crystal  space group  theory  result
SnInZn2Ba  I-4m2  PET-MAD-S 1.6 (machine-learned potential)  cell volume 252.0 Å³; number of atoms in the cell 10; volume per atom 25.20 Å³
GaCd2AgS4  I-42m  DFT (PBEsol)  cell volume V 364.7 Å³; number of atoms in the cell 16
In5CoCa  P4/mmm  r2SCAN meta-GGA  cell volume 158.0 Å³; number of formula units Z 1; volume per atom 22.57 Å³
TiBe12  I4/mmm  PBE+D3  unit cell volume (Z = 2) 210.1 Å³
RuCoVTiAs2  P21/m  r2SCAN meta-GGA  conventional cell volume 167.2 Å³; number of atoms in the cell 12
NiRh2Sc  P4/mmm  HSE06 hybrid DFT  unit cell volume (4 atoms) 55.79 Å³
Ti4BBi2  I4/m  r2SCAN meta-GGA  volume of the conventional unit cell 518.6 Å³; number of atoms in the cell 28; volume per atom 18.52 Å³
MnHoGe  Pnma  r2SCAN meta-GGA  cell volume (Z = 4) 234.0 Å³
LiMg2Ag  Fm-3m  r2SCAN+D3(BJ)  volume of the unit cell 285.1 Å³; number of formula units Z 4; volume per atom 17.82 Å³
K2MnVF6  Fm-3m  r2SCAN meta-GGA  unit cell volume 570.8 Å³; number of formula units Z 4
ZrVCr4  F-43m  MACE-MPA-0 (machine-learned potential)  volume of the conventional unit cell (24 atoms) 335.1 Å³
CuKRb2Cs2As2  R-3m  DFT (PBEsol)  unit-cell volume (hexagonal axes, 24 atoms) 832.6 Å³; volume per atom 34.69 Å³
Pd2SeI2  I41/amd  r2SCAN meta-GGA  volume of the unit cell (20 atoms) 695.2 Å³
Al4InIr5  P4/mmm  PET-MAD-S 1.6 (machine-learned potential)  cell volume V 141.6 Å³; number of formula units Z 1; volume per atom 14.16 Å³
ScLuS2BrCl  Pmm2  optB88-vdW  unit cell volume (Z = 1) 152.0 Å³
In2SrBa2As4  C2/m  r2SCAN meta-GGA  unit cell volume 547.4 Å³; number of atoms in the cell 18
AlAu2Ca  P63/mmc  SOGGA  conventional cell volume 159.7 Å³; number of atoms in the cell 8
YZn3Ru2  Cmmm  DFT (PBEsol)  cell volume 193.3 Å³; number of formula units Z 2
tetragonal CsAuCl3 perovskite  I4/mmm  DFT (PBE)  unit cell volume 658.4 Å³; number of atoms in the cell 20; volume per atom 32.92 Å³
PdGeS3  Cmc21  r2SCAN+rVV10  unit cell volume 428.2 Å³; number of atoms in the cell 20
Y2C3N6  R-3c  HSE06 hybrid DFT  conventional cell volume (hexagonal axes) 1070 Å³; number of atoms in the cell 66
RhLiCs2F6  P-3m1  r2SCAN+D3(BJ)  cell volume V 168.5 Å³; number of atoms in the cell 10
PtAl2  I4/mcm  optB86b-vdW  conventional cell volume (12 atoms) 195.1 Å³
CdZnSi2O6  P3m1  r2SCAN meta-GGA  cell volume (10 atoms) 102.6 Å³; volume per atom 10.26 Å³
RaIF  P4/nmm  r2SCAN+rVV10  volume of the unit cell (6 atoms) 183.1 Å³; volume per atom 30.52 Å³
Heusler InCu2Zr  -  rMS-RPBEl  unit cell volume (Z = 4) 261.5 Å³
V3C2N  Immm  DFT (PBEsol)  volume of the conventional unit cell (12 atoms) 103.7 Å³
Co2NbSi2  I4/mmm  SevenNet-0 (machine-learned potential)  conventional cell volume (10 atoms) 129.6 Å³
LaZrPt  I4/mmm  DFT (PBE)  volume of the conventional unit cell (12 atoms) 302.6 Å³
Al4SSe5  C2/m  r2SCAN meta-GGA  conventional cell volume 412.8 Å³; number of formula units Z 2; volume per atom 20.64 Å³
Rh4Ni7H4  I4/mmm  r2SCAN meta-GGA  unit cell volume (30 atoms) 274.8 Å³
CsIO3  Pmn21  r2SCAN meta-GGA  cell volume 206.1 Å³; number of formula units Z 2; volume per atom 20.61 Å³